First-principles data

formula & space group & functional & result \\
\hline
CaCsAs & P4/nmm, no. 129 & r2SCAN+rVV10 & cell volume V 217.6 Å³; number of formula units Z 2; volume per atom 36.26 Å³ \\
HfTa2P & Cmcm & DFT (r2SCAN) & volume of the unit cell 274.4 Å³; number of formula units Z 4 \\